Simulation summary

Calculations on a sheet of Cr2SOBr2 with HSE06 yield a magnetization M of 1.0 μB per atom.
With r2SCAN, we obtain for CaCdN [P4/nmm, #129] a theoretical electronic band gap of 0.0 eV.